DFT results

* SrCa4CdSe6 (C2/m): PET-OMAD-S (machine-learned potential) unit cell volume 612.7 Å³, number of formula units Z 2
* MnCuNaTe$_{2}$ (P3m1, #156): r2SCAN+rVV10 unit cell volume (Z = 1) 124.3 Å³
* AlCdLiTe$_{3}$ (Cm, #8): HSE06 unit cell volume (12 atoms) 378.8 Å³, volume per atom 31.57 Å³
* YLaC$_{2}$ (Pmn2$_{1}$, #31): PBEsol unit cell volume (Z = 2) 160.7 Å³